Q: What does r2SCAN give for TiV2Al3 (space group Cmmm, no. 65)?
A: The abs(C_Q) for V is 2.65 MHz and the V NQR frequency ν_NQR (highest line) is 0.560 MHz.

Task: estimate the r2SCAN result for CaNb3S6 (space group P6322, no. 182).
Answer: abs(C_Q) for S 4.15 MHz and S NQR frequency ν_NQR (highest line) 2.14 MHz

Task: estimate the r2SCAN result for Ba5Ru2O9Br2 (space group P63/mmc, no. 194).
Answer: abs(C_Q) for Br 0.298 MHz and Br NQR frequency ν_NQR (highest line) 0.151 MHz

Task: estimate the r2SCAN result for Nb2RuPdSn2 (space group I-42d).
Answer: abs(C_Q) for Ru 14.0 MHz, Ru NQR frequency ν_NQR (highest line) 4.20 MHz, EFG V_zz (Sn) -2.92 ×10²¹ V/m² and asymmetry parameter of the electric field gradient at Sn 0.80

Task: estimate the r2SCAN result for Pd2InSn (space group Pmmn).
Answer: abs(C_Q) for In 136 MHz, In NQR frequency ν_NQR (highest line) 22.6 MHz, EFG V_zz (Sn) 7.89 ×10²¹ V/m² and asymmetry parameter of the electric field gradient at Sn 0.27

Task: estimate the r2SCAN result for Ta3RuAl2C (space group Fd-3m, no. 227).
Answer: abs(C_Q) for Ru 41.8 MHz, Ru NQR frequency ν_NQR (highest line) 12.5 MHz, EFG V_zz (Al) 1.34 ×10²¹ V/m², asymmetry parameter of the electric field gradient at Al 0.00, abs(C_Q) for Al 4.74 MHz and Al NQR frequency ν_NQR (highest line) 1.42 MHz

Task: estimate the r²SCAN+U result for Sr3MnTiO7 (space group I4mm, no. 107).
Answer: abs(C_Q) for Ti 15.0 MHz and Ti NQR frequency ν_NQR (highest line) 3.21 MHz

Q: What does r2SCAN give for CaScMg2 (space group P4/mmm)?
A: The abs(C_Q) for Sc is 10.9 MHz, the Sc NQR frequency ν_NQR (highest line) is 2.34 MHz and the EFG V_zz (Mg) is 0.03 ×10²¹ V/m².

Task: estimate the r2SCAN result for Mg6ZnIn2 (space group P42/mnm, no. 136).
Answer: abs(C_Q) for In 56.5 MHz and In NQR frequency ν_NQR (highest line) 9.41 MHz

Q: What does r²SCAN+rVV10 give for In3AsSe2S (space group Pmn21)?
A: The abs(C_Q) for S is 14.8 MHz and the S NQR frequency ν_NQR (highest line) is 7.42 MHz.

Task: estimate the r2SCAN result for Sr2NiPtN (space group P4/mmm, no. 123).
Answer: abs(C_Q) for Ni 10.6 MHz, Ni NQR frequency ν_NQR (highest line) 5.30 MHz, EFG V_zz (N) -2.18 ×10²¹ V/m², asymmetry parameter of the electric field gradient at N 0.00, abs(C_Q) for N 1.08 MHz and N NQR frequency ν_NQR (highest line) 0.809 MHz

Task: estimate the r2SCAN result for KBiW2O8 (space group C2/c, no. 15).
Answer: abs(C_Q) for Bi 147 MHz, Bi NQR frequency ν_NQR (highest line) 24.4 MHz, EFG V_zz (W) 29.6 ×10²¹ V/m² and asymmetry parameter of the electric field gradient at W 0.77